DFT results

Compound & Symmetry & Case & Theory & Remark & Result \\
\hline
SrY2Te4 & P2/m & - & r2SCAN+rVV10 & - & bulk modulus K 34 GPa \\
LiCuGa2Se2S2 & C2 & -1.2% isotropic strain within the (010) plane & HSE06 & - & a-axis length 7.746 Å; lattice parameter b 10.90 Å; unit-cell parameter c 5.463 Å; density 4.325 g/cm³; mean distance to the closest neighbouring atom 2.340 Å; shortest bond length from Ga to its first coordination sphere 2.302 Å \\
La2PtCuGe2 & P-6m2 & - & r2SCAN & - & La 5d PDOS at EF (states/eV/La atom) 0.42; La 4f PDOS at EF (states/eV/La atom) 0.064; Pt 5d PDOS at EF (states/eV/Pt atom) 0.34; Cu 3d PDOS at EF (states/eV/Cu atom) 0.13; Ge 4s PDOS at EF (states/eV/Ge atom) 0.012; Ge 4p PDOS at EF (states/eV/Ge atom) 0.59 \\
Y4Pd12Ga & Im-3m & - & r2SCAN & - & intraband plasma frequency 3.27 eV; rms band velocity at the Fermi level 7.67 ×10⁵ m/s; ρλ 35.8 ×10⁻¹⁶ Ω m² \\
amorphous W0.56B0.1N0.34 & - & - & r2SCAN & a learned potential made the glass & density 14.6 g/cm³ \\
Tb(10-10) deposited on NbPd3(001) & - & - & r2SCAN+rVV10 & - & interface separation energy 3.58 J/m2; shortest distance across the interface 2.66 Å; contact potential difference V_CPD -0.97 eV \\
Ag8Ga7BSe8S8 (010) & P1 & - & r2SCAN & - & specific surface energy 0.4 J/m2 \\
Be2SeS & Pmn21 & - & HSE06 & - & theoretical band gap 4.0 eV \\
Y6C2O2N & P-3m1 & - & r2SCAN & - & minimum directional plasma frequency 1.47 eV; free-carrier plasma frequency along the direction where it is highest 3.70 eV; a-axis plasma energy ħω_p 3.70 eV; intraband plasma frequency for b-axis polarisation 3.70 eV; plasma frequency along the c axis 1.47 eV; √⟨v_F²⟩ 5.29 10⁵ m/s \\
In2TeO6 & P321 & - & r2SCAN & - & highest infrared-active longitudinal optical mode frequency 757 cm-1 \\
tetragonal SrCuO2 & - & point defect Mg_Sr, 1 in every 8 substituted & r2SCAN & - & electronic DOS in a window of about ±0.4 eV centered on the Fermi energy 0.194 states/eV per atom \\
MgPt2In & Fm-3m & - & HSE06 & doubtful: it includes the strain energy of another functional's geometry & enthalpy of formation -0.8 eV atom⁻¹ \\